Formula & Symmetry & Functional & Unit-cell volume (16 atoms) [Å³] \\
\hline
InAl$_{3}$N$_{2}$As$_{2}$ & Cm & DFT-HSE06 & 267.2 \\